Simulation summary

| Formula | Symmetry | System | Theory | E_vac − E_CBM [eV] | measured |
|---|---|---|---|---|---|
| monoclinic ScTaO₄ (scandium orthotantalate) | P2/m, no. 10 | nanosheet, layer count 1 | HSE06+D3(BJ) | 3.92 | - |
| Rh2O3(III)-type indium sesquioxide | - | (001)-oriented surface, top layer O, then In and O, from the bulk band edges | r²SCAN | 4.79 | In2O3 (Ia-3): surface electron affinity = 4.5 eV |
| cubic antiperovskite potassium auride oxide | - | (210)-oriented surface, top layer K₂O, then KAu, from the bulk band edges | HSE | 1.77 | - |
| orthorhombic MgInBr₃ | Pnma, no. 62 | (101)-oriented surface, top layer In, then Br, In, 2 Br and Mg, from the bulk band edges | HSE | 2.65 | - |
| tetragonal BaMg₂As₂ | I4/mmm, no. 139 | (100)-oriented surface, film thickness 12.9 Å | HSE | 3.18 | - |
| orthorhombic SrSn₄Te₅ | Immm, no. 71 | (103)-oriented surface, top layer SnTe, then SnTe and SrTe, from the bulk band edges | HSE | 3.41 | - |
| Li2SnF6 | P42/mnm | (001) surface, ending in LiF2 over SnF2, from the bulk band edges | r²SCAN | 2.90 | - |
| InAlP2 | I-42d | (110) surface, ending in P over InAl, from the bulk band edges | HSE | 3.58 | - |